First-principles data

ZnPd$_{3}$Ba$_{2}$ (#25) by DFT-r2SCAN (remark: metallic, and in good metals electrons carry most of the heat) → Pugh's ratio B/G 2.77, compressional wave velocity 3.36 km/s, transverse wave speed c$_{T}$ 1.66 km/s, v$_{m}$ 1.86 km/s, θ$_{D}$ 187 K, κ$_{L}$,min 0.42 W/m-K
rhombohedral MgB$_{9}$N(0001) with a L12-ordered CuAu$_{3}$(111) overlayer by r2SCAN+rVV10 with HSE06 band edges (remark: this method failed a lab check: a barrier's change between two metals on one substrate) → barrier height Φ$_{Bn}$ 1.43 eV, barrier height Φ$_{Bp}$ 0.92 eV